First-principles data

[MACE-MPA-0 (machine-learned potential)] hexagonal NbAu2 (P6/mmm): formation energy = -0.12 eV per atom
[r2SCAN] rhombohedral Li8Zn2Ge3 (R-3c): formation energy = -0.38 eV per atom
[PET-OMat-S (machine-learned potential)] hexagonal Zr3Co2In3 (P-62m): formation energy = -0.35 eV per atom
[r2SCAN] Bi12GeO20 (I23): formation energy = -1.36 eV per atom
[PBEsol] tetragonal LaCdZnAl2 (I-4m2): formation energy = -0.36 eV per atom
[r2SCAN] Mg4HgSiB4 (P-6m2): formation energy = -0.09 eV per atom
[r²SCAN+U] monoclinic Bi6VO8(PO4)2 (C2): formation energy = -1.93 eV per atom
[rev-vdW-DF2] trigonal Mg2In2S5 (P-3m1): formation energy = -1.01 eV per atom
[PET-OMAD-S (machine-learned potential)] tetragonal ordered BaS0.8Te0.2 (I4/m): formation energy = -2.01 eV per atom
[r²SCAN+rVV10] rhombohedral CsHoIn2Br6 (R3): formation energy = -1.52 eV per atom
[r2SCAN] LaLu3S6 (P21/m): formation energy = -2.39 eV per atom
[r2SCAN] hexagonal Ti4C2SbP (P-6m2): formation energy = -0.95 eV per atom